Compound & Space group & Functional & Result \\
\hline
LaNbS4 & C2/c & MACE-MPA-0 (machine-learned potential) & unit-cell volume 570.9 Å³; number of formula units Z 4 \\
monoclinic Sb4As2TeS3 & Cm & r2SCAN+D3(BJ) & unit-cell volume 520.8 Å³; number of atoms in the cell 20 \\
monoclinic ordered Hg0.5Mg0.5S & Cm & PBE & unit-cell volume (24 atoms) 597.9 Å³ \\
BaSr2Ti3O9 & P-3m1 & SevenNet-l3i5 (machine-learned potential) & unit-cell volume 188.4 Å³; number of atoms in the cell 15 \\
monoclinic AlB5N3P3 & C2 & GFN1-xTB (tight binding) & unit-cell volume 355.6 Å³; number of formula units Z 2 \\
monoclinic In2ZnCl4 & C2/m & optPBE-vdW & unit-cell volume 381.8 Å³; number of formula units Z 2 \\
2H delafossite AlCuO2 & - & LDA & unit-cell volume 77.01 Å³; number of formula units Z 2 \\
Mg2HgCdSe4 & I-42m & HSE06 & unit-cell volume (16 atoms) 443.8 Å³ \\